Calculations on InAs(110) contacted by Ag with r2SCAN with HSE06 band edges (remark: this method failed a lab check: a barrier's change between two contacts on one III–V crystal; this method failed a lab check: a barrier's change between two nitrides or other such compounds on Si or Ge) yield a Schottky barrier to the conduction band of -0.31 eV and a Schottky barrier to the valence band of 0.55 eV. Calculations on CdTe(110) contacted by PtSi with r2SCAN with HSE06 band edges (remark: this method failed a lab check: a barrier's change between two contacts on one III–V crystal; this method failed a lab check: a barrier's change between two nitrides or other such compounds on Si or Ge) yield a Schottky barrier to the conduction band of 0.20 eV and a Schottky barrier to the valence band of 1.04 eV. With r2SCAN+rVV10 with HSE06 band edges, we obtain for Fm-3m PaAs(100) on F-43m BeTe(110), fit 2 (remark: this method failed a lab check: a barrier's change between two metals on one substrate) a Schottky barrier to the conduction band of 1.14 eV and a Schottky barrier to the valence band of 1.24 eV. With r2SCAN+rVV10 with HSE06 band edges, we obtain for Pd<sub>3</sub>Sn(111) deposited on SrTe(100) (remark: this method failed a lab check: a barrier's change between two metals on one substrate) a Schottky barrier to the conduction band of 0.822 eV and a Schottky barrier to the valence band of 1.38 eV. With r2SCAN+rVV10 with HSE06 band edges, we obtain for P63/mcm Ta5N6(10-10) on P4/nmm WO3(001) (remark: this method failed a lab check: a barrier's change between two metals on one substrate) a Schottky barrier to the conduction band of -0.89 eV and a Schottky barrier to the valence band of 2.55 eV. Calculations on HfSiS(001) deposited on LiH(100) with r2SCAN+rVV10 with HSE06 band edges (remark: this method failed a lab check: a barrier's change between two metals on one substrate) yield a Schottky barrier to the conduction band of 3.28 eV and a Schottky barrier to the valence band of 0.679 eV. With r2SCAN with HSE06 band edges, we obtain for 4H-SiC(0001) contacted by Hf (remark: this method failed its lab check) a Schottky barrier to the conduction band of 1.06 eV and a Schottky barrier to the valence band of 2.08 eV. In experiments on Hf on SiC (6H), the Schottky barrier for electrons is 0.97 eV. With r2SCAN+rVV10 with HSE06 band edges, we obtain for RuB<sub>2</sub>(100) deposited on InS(010), coincidence cell 2 (remark: this method failed a lab check: a barrier's change between two metals on one substrate) a Schottky barrier to the conduction band of 0.631 eV and a Schottky barrier to the valence band of 1.26 eV. With r2SCAN+rVV10 with HSE06 band edges, we obtain for Zr<sub>3</sub>O(0001) deposited on AlN(11-20) (remark: this method failed a lab check: a barrier's change between two metals on one substrate) a Schottky barrier to the conduction band of 2.24 eV and a Schottky barrier to the valence band of 3.41 eV. Calculations on an a-BaO/GaP gate stack with r2SCAN with hybrid band edges (remark: a learned potential made the glass; this method failed its lab check) yield a ΔE<sub>c</sub> (insulator minus the semiconductor) of 0.164 eV and a ΔE<sub>v</sub> (barrier for holes from the semiconductor into the insulator) of 1.295 eV. With r2SCAN+rVV10 with HSE06 band edges, we obtain for V<sub>2</sub>AlC(0001) deposited on AlGa<sub>3</sub>N<sub>4</sub>(010) [wurtzite (11-20)] (remark: this method failed a lab check: a barrier's change between two metals on one substrate) a Schottky barrier to the conduction band of 0.526 eV and a Schottky barrier to the valence band of 3.21 eV. Calculations on Fm-3m CoSi2(111) on I41/amd HfSiO4(101) with r2SCAN+rVV10 with HSE06 band edges (remark: this method failed a lab check: a barrier's change between two metals on one substrate) yield a Schottky barrier to the conduction band of 3.87 eV and a Schottky barrier to the valence band of 3.42 eV. With r2SCAN+rVV10 with HSE06 band edges, we obtain for HfTe<sub>2</sub>(0001) deposited on SnSe(100) [Pnma] (remark: this method failed a lab check: a barrier's change between two metals on one substrate) a Schottky barrier to the conduction band of 0.90 eV and a Schottky barrier to the valence band of 0.08 eV. Calculations on PtSn(10-10) deposited on AlF<sub>3</sub>(11-20) with r2SCAN+rVV10 with HSE06 band edges (remark: this method failed a lab check: a barrier's change between two metals on one substrate) yield a Schottky barrier to the conduction band of 1.28 eV and a Schottky barrier to the valence band of 9.46 eV. Calculations on ErSi on GaN(0001) with r2SCAN with HSE06 band edges (remark: this method failed its lab check; 4f levels left out) yield a Schottky barrier to the conduction band of 0.56 eV and a Schottky barrier to the valence band of 2.59 eV. With r2SCAN+rVV10 with HSE06 band edges, we obtain for Ir(001) on CaZrO<sub>3</sub>(001) a Schottky barrier to the conduction band of 2.51 eV. With r2SCAN with HSE06 band edges, we obtain for c-BN(110) contacted by VB<sub>2</sub> (remark: this method failed its lab check) a Schottky barrier to the conduction band of 3.11 eV and a Schottky barrier to the valence band of 2.68 eV. Calculations on CdTe(001) contacted by YTe with r2SCAN with HSE06 band edges (remark: this method failed its lab check) yield a Schottky barrier to the conduction band of 0.10 eV and a Schottky barrier to the valence band of 1.14 eV. Calculations on Si(110) contacted by NbB<sub>2</sub> with r2SCAN with HSE06 band edges (remark: this method failed its lab check) yield a Schottky barrier to the conduction band of 0.49 eV and a Schottky barrier to the valence band of 0.62 eV. With r2SCAN+rVV10 with HSE06 band edges, we obtain for MgB<sub>2</sub>(10-10) deposited on SnSe<sub>2</sub>(0001) (remark: this method failed a lab check: a barrier's change between two metals on one substrate) a Schottky barrier to the conduction band of 0.434 eV and a Schottky barrier to the valence band of 0.835 eV. With r2SCAN with HSE06 band edges, we obtain for AlSb(110) contacted by Tm (remark: this method failed a lab check: a barrier's change between two contacts on one III–V crystal; this method failed a lab check: a barrier's change between two nitrides or other such compounds on Si or Ge; 4f levels left out) a Schottky barrier to the conduction band of 0.73 eV and a Schottky barrier to the valence band of 0.84 eV. With r2SCAN+rVV10 with HSE06 band edges, we obtain for Ba<sub>2</sub>Nb<sub>5</sub>O<sub>9</sub>(001) deposited on MgO(100) (remark: this method failed a lab check: a barrier's change between two metals on one substrate) a Schottky barrier to the conduction band of 3.32 eV and a Schottky barrier to the valence band of 3.37 eV. With r2SCAN with HSE06 band edges, we obtain for Si(111) contacted by SrVO<sub>3</sub> (remark: this method failed its lab check) a Schottky barrier to the conduction band of 0.59 eV and a Schottky barrier to the valence band of 0.53 eV. With r2SCAN+rVV10 with HSE06 band edges, we obtain for Au(111) deposited on La<sub>2</sub>O<sub>2</sub>Se(01-11) (remark: this method failed a lab check: a barrier's change between two metals on one substrate) a Schottky barrier to the conduction band of 1.93 eV and a Schottky barrier to the valence band of 1.33 eV.